RbK2Au3P2 [No. 166] by r2SCAN+rVV10 shifted to the HSE06 gap => ordinary-ray index of refraction at a wavelength of 589 nm 4.12, refractive index along the c axis at 589 nm 2.97
Ti2SnO6 [P42/mnm] by r2SCAN+U+rVV10 => modulus of rigidity 111 GPa, elastic modulus (E) 286 GPa
CaGe2O5 [P-1] by r2SCAN + SOC => Eg (r2SCAN+SOC) 3.47 eV
Pb3O2(TeO3) [No. 36] by r2SCAN+rVV10 => closest Te–O contact distance 1.86 angstrom, closest Pb–O contact distance 2.18 angstrom
AgGaTe2 [P21/c], (100) surface, 7.6 Å film by HSE => average nearest-neighbor distance 2.633 angstrom, extent of the slab's atomic coordinates along the surface normal 5.224 angstrom, shortest nearest-neighbor distance 2.617 angstrom
MgZrZnIn [No. 47] by r²SCAN => ε1 at 633 nm 5.2, imaginary part of the relative permittivity at 633 nm 17
BaDy2S4 [No. 141] by HSE (remark: without LO-TO splitting) => top zone-centre optical mode 310 cm⁻¹
ordered Cd0.25Zn0.75Se [No. 38] by r2SCAN+rVV10 => root-mean-square displacement of cadmium atoms along a at 298 K 0.136 angstrom, rms displacement of Cd along the b axis at 298 K 0.130 angstrom, 298 K rms displacement ⟨u_c²⟩^(1/2) of cadmium atoms 0.129 angstrom, root-mean-square displacement of zinc atoms along a at 298 K 0.118 angstrom, rms displacement of Zn along the b axis at 298 K 0.121 angstrom, 298 K rms displacement ⟨u_c²⟩^(1/2) of zinc atoms 0.119 angstrom
ZnTe [No. 166], two-dimensional structure, 2 layers by PET-MAD-S 1.6+D3(BJ) (machine-learned potential) => cleavage energy Ecl 0.32 J/m²
ordered Na0.5Li0.5GaCl4 [No. 119] by r2SCAN+rVV10 => electron density-of-states effective mass 0.53 m0, effective conduction band density of states (300 K) 9.6e+18 cm⁻³, energy separation between the two lowest conduction bands 0.72 eV, effective mass of holes 4.4 m0, density-of-states mass md* for holes 11 m0, effective density of states in the valence band at 300 K 9.7e+20 cm⁻³
(20-1)-oriented Mg2C3 surface [No. 12] by r²SCAN => surface energy σ 0.89 J/m²
(100)-oriented La2GeS5 surface [No. 55], 3.9 Å film by HSE12 => surface ionization energy 6.67 eV
Na2MnGeF6 [R3] by r2SCAN+U => compression modulus 51 GPa
ZrPtSi [No. 62], +2% uniaxial strain along [001], other dimensions held by GGA-PBEsol => strain energy 7.085 meV atom⁻¹, applied uniaxial stress (σ > 0 for tension) 6.865 GPa
C10H19NO [No. 4] by r2SCAN+rVV10 => elastic stiffness C46 -1.2 GPa
PbMg(SO4)2 [No. 12] by r²SCAN => electric field gradient Vzz at Pb -16.9 ×10²¹ V/m², EFG asymmetry parameter η at the Pb site 0.00, electric field gradient Vzz at Mg -0.88 ×10²¹ V/m², EFG asymmetry parameter η at the Mg site 0.02, absolute value of eQV_zz/h at the magnesium nucleus 4.25 MHz, highest zero-field quadrupole resonance frequency of the Mg nuclei 1.28 MHz
interface of Mg0.125Cd0.125Zn0.75O with MgxZn1−xO (x = 0.3125), coherently strained to (0001)-oriented ZnO by HSE06 + SOC (remark: this method failed a lab check: barrier for holes) => valence-band offset (first layer minus the second layer) 0.173 eV
Rb2NaSrCl5 [No. 36] by r2SCAN+rVV10 => ΔE(VB1–VB2) 0.00 eV
Sc4Pt2Sn [No. 194] by r²SCAN => intensity reflection coefficient at 450 nm 36 %, intensity reflection coefficient at 550 nm 45 %, intensity reflection coefficient at 633 nm 45 %, intensity reflection coefficient at 650 nm 46 %
Nb3Rh7 [No. 65] by r2SCAN+rVV10 => density 11.35 g/cm3, ΔE vs. competing phases -8 meV atom⁻¹, cohesive energy Ec 6.67 eV atom⁻¹, DOS at EF 0.53 per eV per atom
Li2EuGeS4 [No. 121], at 600 K by r²SCAN => phononic part of the thermal conductivity for heat flow along the crystallographic a axis 1.3 W/mK, lattice contribution to the b-axis thermal conductivity 1.3 W/mK, c-axis phonon thermal conductivity kph 1.2 W/mK
(01-12)-oriented Fe8Al surface [No. 148] by r²SCAN => E_vac − EF 4.18 eV
CrZrTaO6 [P42nm], at 600 K by r2SCAN+U => upper cut-off frequency enclosing 50% of the integrated spectral thermal conductivity κ(ω) for 100 nm grains 86 cm⁻¹, upper cut-off frequency enclosing 90% of the integrated spectral thermal conductivity κ(ω) for 100 nm grains 277 cm⁻¹
AgZn7Al4 [P-3m1] by r²SCAN => (ρλ)_max (worst transport axis) 14.5 ×10⁻¹⁶ Ω m²